[r2SCAN] YZrPd₂ in Amm2: average Y Bader charge = 1.67 e, average Zr Bader charge = 1.54 e, average Pd Bader charge = -1.60 e
[r²SCAN+D4] YSe₅ in Cmcm: net magnetic moment μ = 0.00 Bohr magnetons per atom
[HSE06] RbNiSe₂ in I4̄m2: lowest zone-center optical phonon frequency (negative if imaginary) = 71.22 cm⁻¹
[r²SCAN+U] CrSnMoO6 in P42nm: square root of the per-axis mean-square displacement (MSD) of Cr at 298 K = 0.053 Å, square root of the per-axis mean-square displacement (MSD) of Sn at 298 K = 0.054 Å, square root of the per-axis mean-square displacement (MSD) of Mo at 298 K = 0.051 Å, square root of the per-axis mean-square displacement (MSD) of O at 298 K = 0.069 Å
[PET-OMat-S (machine-learned potential)] YAgSi in P6₃/mmc: Voigt–Reuss–Hill shear modulus = 49.79 GPa, aggregate Young's modulus Y (VRH) = 125.0 GPa, elastic constant C11 = 177.6 GPa, elastic constant C12 = 74.04 GPa, elastic constant C13 = 49.21 GPa, elastic constant C33 = 104.3 GPa
[HSE06+BSE] KNaBeGeCl₆ in R3: ground-state direct-exciton binding energy = 1.775 eV, E_opt (first bright exciton) = 3.627 eV, n at 589 nm including e–h interaction = 1.823
[r2SCAN] Sr2BN2I in P21/m, at 600 K: median group speed of heat-conducting phonon modes = 1.6 km/s
[r2SCAN] La₄Ga₆O₁₅ in Ima2: Fröhlich coupling constant α for electrons = 2.32, conduction-band polaron binding energy = 118 meV, electron-polaron mass m_pol = 0.62 mₑ, Fröhlich α (holes) = 12.4, average LO phonon energy = 50 meV
[r²SCAN + SOC] Ba₂WS₅ in I4mm (remark: The undoped crystal's own electrons and holes change the coefficient by 10 μV/K or more up to 10¹⁸ per cm³ at 600 K and up to 10¹⁹ at 900 K, and the second set's often at heavier doping and lower temperature too. Those values hang on the gap, and on giving electrons and holes the same relaxation time. r2SCAN usually makes a gap too narrow. HSE06 gives these bands a gap of 1.20 eV): undoped Seebeck coefficient at 600 K in the density-of-states scattering model = 6 μV K⁻¹, undoped Seebeck coefficient at 900 K in the density-of-states scattering model = -26 μV K⁻¹
[r²SCAN shifted to the HSE06 gap] copper germanate in P2₁/c: n∞ = 2.02, ε_inf = 4.07, refractive index at 589 nm = 2.08, static electronic birefringence = 0.130, 589 nm birefringence = 0.157, Abbe coefficient = 20 [experimental value: CuGeO3 (Pmma): electronic permittivity 3.5 (along x, axis labelled x in source)]
[r2SCAN] ScPd5 in Cmmm: cell volume per atom = 15.4 Å3/atom
[CHGNet 0.3.0 (machine-learned potential)] SrCd₂O₃ in Cmmm, lattice parameters set to SrCu₂O₃ values (remark: without LO-TO splitting): ω_max(Γ) = 763 cm⁻¹